crystal & symmetry & system & theory & remark & result \\
\hline
SmAgPb & P6$_3$mc & p-type carriers & r2SCAN + SOC & The undoped crystal's own electrons and holes change the coefficient by 10 μV/K or more up to 10²⁰ per cm³ at 300 K, up to 10²⁰ at 600 K and up to 10²¹ at 900 K, and the second set's often at heavier doping and lower temperature too. Those values, of which some even have their sign reversed, hang on the overlap, and on giving electrons and holes the same relaxation time. r2SCAN can close a real gap. In the DFT code and without spin-orbit coupling, HSE06 gives these bands no gap & Seebeck coefficient at 600 K and a carrier concentration of 1e+18 cm⁻³ -29 μV/K; Seebeck coefficient at 600 K and a carrier concentration of 1e+19 cm⁻³ -29 μV/K; Seebeck coefficient at 600 K and a carrier concentration of 1e+20 cm⁻³ -26 μV/K; Seebeck coefficient at 600 K and a carrier concentration of 1e+21 cm⁻³ 24 μV/K \\
Sb$_2$AsS$_2$ & C2/m & p-type carriers & r2SCAN + SOC & The undoped crystal's own electrons and holes change the coefficient by 10 μV/K or more up to 10¹⁸ per cm³ at 600 K and up to 10¹⁹ at 900 K, and the second set's often at heavier doping and lower temperature too. Those values, of which some even have their sign reversed, hang on the gap, and on giving electrons and holes the same relaxation time. r2SCAN usually makes a gap too narrow. HSE06 gives these bands a gap of 0.59 eV & Seebeck coefficient at 600 K and a carrier concentration of 1e+18 cm⁻³ 126 μV/K; Seebeck coefficient at 600 K and a carrier concentration of 1e+19 cm⁻³ 264 μV/K; Seebeck coefficient at 600 K and a carrier concentration of 1e+20 cm⁻³ 113 μV/K \\
ZnBe$_3$Te$_4$ & P$\bar{4}$3m & electron transport & HSE06 + SOC & - & Seebeck coefficient at 600 K and a carrier concentration of 1e+18 cm⁻³ -624 μV/K; Seebeck coefficient at 600 K and a carrier concentration of 1e+19 cm⁻³ -427 μV/K; Seebeck coefficient at 600 K and a carrier concentration of 1e+20 cm⁻³ -237 μV/K; Seebeck coefficient at 600 K and a carrier concentration of 1e+21 cm⁻³ -83 μV/K \\
defect chalcopyrite CdGa2S4 & I-4 & electrons & r2SCAN + SOC & - & Seebeck coefficient at 600 K and a carrier concentration of 1e+18 cm⁻³ -402 μV/K; Seebeck coefficient at 600 K and a carrier concentration of 1e+19 cm⁻³ -212 μV/K; Seebeck coefficient at 600 K and a carrier concentration of 1e+20 cm⁻³ -71 μV/K \\
LuPdAs & P$\bar{6}$2m & electron transport & r2SCAN + SOC & The undoped crystal's own electrons and holes change the coefficient by 10 μV/K or more up to 10²⁰ per cm³ at 300 K, up to 10²¹ at 600 K and up to 10²¹ at 900 K, and the second set's often at heavier doping and lower temperature too. Those values hang on the overlap, and on giving electrons and holes the same relaxation time. r2SCAN can close a real gap. HSE06 gives these bands no gap & Seebeck coefficient at 600 K and a carrier concentration of 1e+18 cm⁻³ -1 μV/K; Seebeck coefficient at 600 K and a carrier concentration of 1e+19 cm⁻³ -2 μV/K; Seebeck coefficient at 600 K and a carrier concentration of 1e+20 cm⁻³ -8 μV/K; Seebeck coefficient at 600 K and a carrier concentration of 1e+21 cm⁻³ -43 μV/K \\
KPb$_2$Br$_5$ & I4/mcm & p-type carriers & HSE06 + SOC & - & Seebeck coefficient at 600 K and a carrier concentration of 1e+18 cm⁻³ 766 μV/K; Seebeck coefficient at 600 K and a carrier concentration of 1e+19 cm⁻³ 568 μV/K; Seebeck coefficient at 600 K and a carrier concentration of 1e+20 cm⁻³ 370 μV/K; Seebeck coefficient at 600 K and a carrier concentration of 1e+21 cm⁻³ 171 μV/K \\
ZnPdF$_6$ & R$\bar{3}$ & p-type carriers & r2SCAN + SOC & - & Seebeck coefficient at 600 K and a carrier concentration of 1e+18 cm⁻³ 821 μV/K; Seebeck coefficient at 600 K and a carrier concentration of 1e+19 cm⁻³ 623 μV/K; Seebeck coefficient at 600 K and a carrier concentration of 1e+20 cm⁻³ 425 μV/K; Seebeck coefficient at 600 K and a carrier concentration of 1e+21 cm⁻³ 227 μV/K \\
Sr3Ta2O8 & R-3m & holes & HSE06 + SOC & - & Seebeck coefficient at 600 K and a carrier concentration of 1e+18 cm⁻³ 822 μV/K; Seebeck coefficient at 600 K and a carrier concentration of 1e+19 cm⁻³ 623 μV/K; Seebeck coefficient at 600 K and a carrier concentration of 1e+20 cm⁻³ 425 μV/K; Seebeck coefficient at 600 K and a carrier concentration of 1e+21 cm⁻³ 226 μV/K \\